Simulation summary

[r2SCAN+rVV10] hexagonal RbSe2U (P63/mmc, No. 194): magnetic moment on the uranium atom = 2.66 μB, magnetic moment on the selenium atom = -0.04 μB
[DFT-r2SCAN] tetragonal Ir2MgV (P4/mmm, No. 123): magnetic moment on the vanadium atom = 0.62 μB
[r2SCAN+rVV10] Tl3U3VSe8 (R-3m): magnetic moment on the uranium atom = 2.28 μB, magnetic moment on the vanadium atom = 2.40 μB
[DFT-r2SCAN] rhombohedral Ag2Cr3NiSe8 (R-3m, No. 166): magnetic moment on the silver atom = -0.06 μB, magnetic moment on the nickel atom = 0.42 μB, magnetic moment on the chromium atom = 2.86 μB
[r2SCAN+U] monoclinic NaNpO3 (Cc, No. 9): magnetic moment on the neptunium atom = 1.76 μB
[r2SCAN+U] YTi(PO4)2 (C2): magnetic moment on the titanium atom = 0.70 μB
[DFT-r2SCAN] tetragonal Cu4Ni4Rh (I4/mmm, No. 139): magnetic moment on the nickel atom = 0.63 μB, magnetic moment on the rhodium atom = 0.58 μB
[r2SCAN+rVV10] triclinic C16H28CoN10O10 (P-1, No. 2): magnetic moment on the cobalt atom = 2.61 μB
[r2SCAN+rVV10] CsInNbCl6 (C2/c): magnetic moment on the niobium atom = 0.63 μB
[r2SCAN+U] monoclinic Ba3Fe2O8Sc (P2/c, No. 13): magnetic moment on the iron atom = 3.45 μB, magnetic moment on the scandium atom = 0.05 μB
[r2SCAN+U] KPb2CeBr8 (P2/m): magnetic moment on the cerium atom = 1.01 μB
[r2SCAN+rVV10] TlUH2Cl8 (P-1): magnetic moment on the uranium atom = 1.09 μB
[DFT-r2SCAN] tetragonal AsB2Ti5 (I4/mcm, No. 140): magnetic moment on the boron atom = -0.04 μB
[DFT-r2SCAN] tetragonal FePt5 (P4/mmm, No. 123): magnetic moment on the iron atom = 3.35 μB
[r2SCAN+U] tetragonal BaCo2GdO5 (P4/mmm, No. 123): magnetic moment on the gadolinium atom = 6.89 μB
[r2SCAN+rVV10] Cs2FeMoS4 (Fddd): magnetic moment on the iron atom = 2.84 μB, magnetic moment on the molybdenum atom = -0.81 μB, magnetic moment on the sulfur atom = 0.03 μB